DFT results

As measured, GaP (zincblende, F-43m) has a Debye temperature of 456 K. Calculations on GaP (Cmc21) with PBEsol yield a θD from elastic constants of 432.1 K.
Calculations on K7La5H2O10 (C2/m) with HSEsol yield a net magnetic moment μ of 0.00 μB/atom.
Calculations on FrIO6Pd (P312) with r2SCAN shifted to the HSE06 gap yield a direct absorption edge (α = 1 μm⁻¹) of 3.32 eV, a computed optical absorption onset relative to Eg of 0.04 eV, a direct absorption edge (α = 10 μm⁻¹) of 3.58 eV, a coefficient of direct absorption for 589 nm light of 0.00 per μm and a maximum theoretical PV efficiency for a 0.5-micrometer-thick absorber (direct absorption only) of 2.1 %.
With r2SCAN+rVV10, we obtain for perovskite BaZrS3 (Pnma) a square root of the per-axis mean-square displacement (MSD) of Ba at 298 K of 0.119 Å, a square root of the per-axis mean-square displacement (MSD) of Zr at 298 K of 0.088 Å and a square root of the per-axis mean-square displacement (MSD) of S at 298 K of 0.109 Å.
With r2SCAN, we obtain for the Ba-Ag-Sn compound Ba3Ag4Sn4 (Immm) a DOS at EF with SOC of 0.47 per eV per atom.
With r2SCAN, we obtain for Al4As2O9 (Pbam) a shear modulus of 81 GPa and an E of 199 GPa.
Calculations on Ag3BiSe4 (Pc) with PBEsol yield a density of states within about 0.4 eV of the Fermi energy of 0.577 states/eV per atom.
With r2SCAN, we obtain for O7P2Pb (P2_1) an average electron effective mass of 0.69 m_e.